Task: estimate the DFT (PBEsol) result for Na2HgBr4 in Cmmm.
Answer: shear modulus (Hill average) 7.85 GPa, Young's modulus (Hill average) 19.92 GPa, Poisson's ratio (Hill average) 0.269, longitudinal speed of sound in a polycrystal 2.328 km/s, transverse speed of sound in a polycrystal 1.308 km/s and elastic Debye temperature 140.6 K

Q: What does MACE-MPA-0 (machine-learned potential) give for In5SnAsP2Te in P1?
A: The shear modulus (Hill average) is 17.87 GPa, the Young's modulus (Hill average) is 47.53 GPa, the Poisson's ratio (Hill average) is 0.330, the longitudinal speed of sound in a polycrystal is 3.684 km/s, the transverse speed of sound in a polycrystal is 1.857 km/s and the elastic Debye temperature is 198.0 K.

Task: estimate the PET-OMat-S (machine-learned potential) result for Y3Pt2NiGa3 in P-62m.
Answer: shear modulus (Hill average) 31.75 GPa, Young's modulus (Hill average) 85.99 GPa, elastic constant C11 137.4 GPa, elastic constant C12 63.33 GPa, elastic constant C13 92.89 GPa and elastic constant C33 113.5 GPa

Q: What does PET-OMat-S (machine-learned potential) give for Pt6Ni2Al in C2/m?
A: The shear modulus (Hill average) is 72.03 GPa, the Young's modulus (Hill average) is 194.5 GPa, the Poisson's ratio (Hill average) is 0.350, the longitudinal speed of sound in a polycrystal is 4.297 km/s, the transverse speed of sound in a polycrystal is 2.064 km/s and the elastic Debye temperature is 284.3 K.

Task: estimate the DFT (PBEsol) result for Ge7STe6 in R-3m.
Answer: shear modulus (Hill average) 44.14 GPa, Young's modulus (Hill average) 105.4 GPa, elastic constant C11 112.3 GPa, elastic constant C12 23.12 GPa, elastic constant C13 38.26 GPa and elastic constant C33 92.74 GPa

Task: estimate the MACE-MPA-0 (machine-learned potential) result for GdNi4Ge in Cmmm.
Answer: shear modulus (Hill average) 66.13 GPa, Young's modulus (Hill average) 172.9 GPa, Poisson's ratio (Hill average) 0.307, longitudinal speed of sound in a polycrystal 5.134 km/s, transverse speed of sound in a polycrystal 2.708 km/s and elastic Debye temperature 371.7 K

Q: What does r2SCAN meta-GGA give for chalcopyrite silver aluminum sulfide in I-42d?
A: The shear modulus (Hill average) is 20.42 GPa, the Young's modulus (Hill average) is 55.91 GPa, the elastic constant C11 is 92.58 GPa, the elastic constant C12 is 61.59 GPa, the elastic constant C13 is 61.82 GPa and the elastic constant C33 is 83.78 GPa.

Task: estimate the MACE-MPA-0 (machine-learned potential) result for Re3MoO12 in Pmmm.
Answer: shear modulus (Hill average) 108.8 GPa, Young's modulus (Hill average) 277.6 GPa, Poisson's ratio (Hill average) 0.276, longitudinal speed of sound in a polycrystal 7.429 km/s, transverse speed of sound in a polycrystal 4.133 km/s and elastic Debye temperature 571.3 K

Q: What does MACE-MPA-0+D3(BJ) (machine-learned potential) give for Rb4AuI2Cl in P2/m?
A: The shear modulus (Hill average) is 6.28 GPa, the Young's modulus (Hill average) is 16.41 GPa, the Poisson's ratio (Hill average) is 0.306, the longitudinal speed of sound in a polycrystal is 2.354 km/s, the transverse speed of sound in a polycrystal is 1.243 km/s and the elastic Debye temperature is 118.8 K.

Q: What does PET-MAD-S 1.6 (machine-learned potential) give for Ta5Mo3 in C2/m?
A: The shear modulus (Hill average) is 77.87 GPa, the Young's modulus (Hill average) is 202.1 GPa, the Poisson's ratio (Hill average) is 0.298, the longitudinal speed of sound in a polycrystal is 4.332 km/s, the transverse speed of sound in a polycrystal is 2.325 km/s and the elastic Debye temperature is 299.5 K.

Q: What does r2SCAN meta-GGA give for In5P2As2Sb in Imm2?
A: The shear modulus (Hill average) is 29.01 GPa, the Young's modulus (Hill average) is 74.58 GPa, the Poisson's ratio (Hill average) is 0.285, the Vickers hardness (empirical estimate) is 4.381 GPa and the longitudinal speed of sound in a polycrystal is 4.282 km/s.

Q: What does SevenNet-l3i5 (machine-learned potential) give for Li2SrCrO4 in I-42m?
A: The shear modulus (Hill average) is 34.23 GPa, the Young's modulus (Hill average) is 89.12 GPa, the elastic constant C11 is 144.8 GPa, the elastic constant C12 is 44.39 GPa, the elastic constant C13 is 55.79 GPa and the elastic constant C33 is 87.53 GPa.

Task: estimate the rVV10 result for V2W2O11 in R-3m.
Answer: shear modulus (Hill average) 25.86 GPa, Young's modulus (Hill average) 68.41 GPa, elastic constant C11 162.8 GPa, elastic constant C12 84.61 GPa and elastic constant C13 35.34 GPa

Task: estimate the MACE-MPA-0 (machine-learned potential) result for Ir3Au in I4/mmm.
Answer: shear modulus (Hill average) 121.0 GPa, Young's modulus (Hill average) 320.2 GPa, elastic constant C11 420.5 GPa, elastic constant C12 237.6 GPa, elastic constant C13 242.2 GPa and elastic constant C33 432.8 GPa

Task: estimate the MACE-MPA-0 (machine-learned potential) result for La3As2S in P-3m1.
Answer: shear modulus (Hill average) 40.70 GPa, Young's modulus (Hill average) 101.9 GPa, elastic constant C11 121.8 GPa, elastic constant C12 39.24 GPa, elastic constant C13 48.28 GPa and elastic constant C33 102.1 GPa

Q: What does MACE-MPA-0 (machine-learned potential) give for Ir3Zn in P-6m2?
A: The shear modulus (Hill average) is 109.9 GPa, the Young's modulus (Hill average) is 293.1 GPa, the elastic constant C11 is 488.6 GPa, the elastic constant C12 is 208.7 GPa, the elastic constant C13 is 200.4 GPa and the elastic constant C33 is 446.5 GPa.

Q: What does MACE-MPA-0 (machine-learned potential) give for InGa6P7 in R3m?
A: The shear modulus (Hill average) is 39.57 GPa, the Young's modulus (Hill average) is 101.4 GPa, the elastic constant C11 is 133.9 GPa, the elastic constant C12 is 50.47 GPa, the elastic constant C13 is 45.20 GPa and the elastic constant C33 is 145.3 GPa.

Q: What does DFT-LDA give for InGa3P2Sb2 in R3m?
A: The shear modulus (Hill average) is 34.79 GPa, the Young's modulus (Hill average) is 88.12 GPa, the elastic constant C11 is 112.2 GPa, the elastic constant C12 is 37.66 GPa, the elastic constant C13 is 32.81 GPa and the elastic constant C33 is 136.4 GPa.

Q: What does MACE-MPA-0 (machine-learned potential) give for Hf4SbC2As in P-6m2?
A: The shear modulus (Hill average) is 88.03 GPa, the Young's modulus (Hill average) is 224.6 GPa, the elastic constant C11 is 268.3 GPa, the elastic constant C12 is 110.0 GPa, the elastic constant C13 is 120.8 GPa and the elastic constant C33 is 262.7 GPa.

Task: estimate the PET-OMAD-S (machine-learned potential) result for half-Heusler ZrIrSb.
Answer: shear modulus (Hill average) 59.32 GPa, Young's modulus (Hill average) 159.6 GPa, elastic constant C11 238.6 GPa, elastic constant C12 139.1 GPa, elastic constant C44 66.71 GPa and Poisson's ratio (Hill average) 0.345

Q: What does Stillinger-Weber (force field) give for Zn3HgS3Se in Pm?
A: The shear modulus (Hill average) is 27.54 GPa, the Young's modulus (Hill average) is 73.65 GPa, the highest zone-centre vibration of the computed cell is 448.5 cm⁻¹, the Poisson's ratio (Hill average) is 0.337, the longitudinal speed of sound in a polycrystal is 4.546 km/s and the transverse speed of sound in a polycrystal is 2.253 km/s.

Q: What does DFT (PBEsol) give for K4HClBr2 in P2/m?
A: The shear modulus (Hill average) is 8.63 GPa, the Young's modulus (Hill average) is 21.83 GPa, the Poisson's ratio (Hill average) is 0.265, the longitudinal speed of sound in a polycrystal is 3.390 km/s and the transverse speed of sound in a polycrystal is 1.918 km/s.

Task: estimate the PBEsol+D3(BJ) result for Mg3HgSe4 in P-43m.
Answer: shear modulus (Hill average) 12.79 GPa, Young's modulus (Hill average) 35.44 GPa, elastic constant C11 60.50 GPa, elastic constant C12 46.86 GPa and elastic constant C44 19.46 GPa

Q: What does SevenNet-0 (machine-learned potential) give for CsKNbVN4 in F-43m (SL with (m, n) = (1, 1))?
A: The shear modulus (Hill average) is 23.19 GPa, the Young's modulus (Hill average) is 64.94 GPa, the elastic constant C11 is 124.6 GPa, the elastic constant C12 is 100.7 GPa, the elastic constant C44 is 36.06 GPa and the highest zone-centre vibration of the computed cell is 961.4 cm⁻¹.

Q: What does DFT-LDA give for NaCdP in P4/nmm?
A: The shear modulus (Hill average) is 22.21 GPa, the Young's modulus (Hill average) is 57.54 GPa, the elastic constant C11 is 100.3 GPa, the elastic constant C12 is 15.70 GPa and the elastic constant C13 is 26.93 GPa.

Task: estimate the PET-OMat-S (machine-learned potential) result for Pt3Pd4 in R3.
Answer: shear modulus (Hill average) 41.79 GPa, Young's modulus (Hill average) 117.2 GPa, elastic constant C11 271.1 GPa, elastic constant C12 170.5 GPa, elastic constant C13 154.8 GPa and elastic constant C33 288.2 GPa

Task: estimate the MACE-MPA-0 (machine-learned potential) result for Ti6InSn in Pmm2 (SL with (m, n) = (1, 1)).
Answer: shear modulus (Hill average) 33.28 GPa, Young's modulus (Hill average) 91.39 GPa, highest zone-centre vibration of the computed cell 199.5 cm⁻¹, Poisson's ratio (Hill average) 0.373, longitudinal speed of sound in a polycrystal 5.235 km/s and transverse speed of sound in a polycrystal 2.357 km/s

Task: estimate the DFT (PBEsol) result for Hf5Mn4Cu in P4/mmm.
Answer: shear modulus (Hill average) 53.99 GPa, Young's modulus (Hill average) 145.7 GPa, elastic constant C11 280.6 GPa, elastic constant C12 98.68 GPa, elastic constant C13 116.0 GPa and elastic constant C33 231.5 GPa

Task: estimate the PET-MAD-S 1.6 (machine-learned potential) result for Li5HF4 in C2/m.
Answer: shear modulus (Hill average) 52.71 GPa, Young's modulus (Hill average) 124.0 GPa, Poisson's ratio (Hill average) 0.176, longitudinal speed of sound in a polycrystal 7.589 km/s, transverse speed of sound in a polycrystal 4.757 km/s and elastic Debye temperature 781.0 K

Task: estimate the PET-OMAD-S (machine-learned potential) result for Ga2AsSb in Pmm2.
Answer: shear modulus (Hill average) 30.68 GPa, Young's modulus (Hill average) 77.52 GPa, Poisson's ratio (Hill average) 0.263, Vickers hardness (empirical estimate) 4.633 GPa, longitudinal speed of sound in a polycrystal 4.176 km/s and transverse speed of sound in a polycrystal 2.367 km/s

Task: estimate the MACE-MPA-0 (machine-learned potential) result for Ta6WMo5 in Immm.
Answer: shear modulus (Hill average) 79.80 GPa, Young's modulus (Hill average) 218.3 GPa, Poisson's ratio (Hill average) 0.368, longitudinal speed of sound in a polycrystal 5.164 km/s, transverse speed of sound in a polycrystal 2.362 km/s and elastic Debye temperature 308.7 K

Q: What does MACE-MPA-0 (machine-learned potential) give for Cd2GeS4 in I-42m?
A: The shear modulus (Hill average) is 12.12 GPa, the Young's modulus (Hill average) is 32.04 GPa, the elastic constant C11 is 43.02 GPa, the elastic constant C12 is 21.83 GPa, the elastic constant C13 is 26.29 GPa and the elastic constant C33 is 35.49 GPa.